Calculated properties

* GeTe (100) [Fm-3m] covered by Hf2S (0001) [P6_3/mmc]: r²SCAN+rVV10 with HSE06 band edges (remark: this method failed a lab check: a barrier's change between two metals on one substrate) electron barrier 0.26 eV, hole barrier 0.02 eV
* Y2FeCrO6 (P21/c), at 600 K: r²SCAN+U frequency below which heat is carried in 100 nm grains (50%) 84 cm-1, frequency below which heat is carried in 100 nm grains (90%) 273 cm-1
* stannite CuZn2GaSe4 (I-42m): HSE06 + spin-orbit coupling undoped conductivity over relaxation time (a, 900 K) 9.9e-05 ×10¹⁸ per Ω m s, undoped conductivity over relaxation time (c, 900 K) 9.9e-05 ×10¹⁸ per Ω m s
* triclinic La4Zr3O12 (P1), Al dopant on a Zr site, Wyckoff position 1a (0.72, 0.41, 0.88): r²SCAN with HSE06 band edges zero phonon line (electron capture at charge 0) 4.11 eV, relaxation energy (electron capture at charge 0) 1.37 eV, mean phonon energy (electron capture at charge 0) 59 meV, lower bound on the Huang Rhys factor (electron capture at charge 0) 23.0, classical barrier to nonradiative capture (electron capture at charge 0) 1.37 eV, emission peak if radiative (electron capture at charge 0) 2.74 eV
* tetragonal Rb3BeF5 (I4/mcm): r2SCAN meta-GGA energy above hull 0.0 meV/atom, cohesive energy 4.37 eV/atom, density 3.85 g/cm³
* Zr2AgZn (P4/mmm): r2SCAN meta-GGA volume 19 Å³/atom
* orthorhombic aluminum oxyfluoride (Pnma): r²SCAN+rVV10 density 3.38 g/cm³, energy above competing phases 45 meV/atom, cohesive energy 6.05 eV/atom
* tetragonal Mg6CoNiO8 (P4/mmm), neutral vacant O site (next to 6 Mg), periodic cell with 32 atoms: PBEsol+DMFT largest lasting moment of a d shell in the paramagnet 2.875 μB, largest instantaneous moment of a d shell 2.897 μB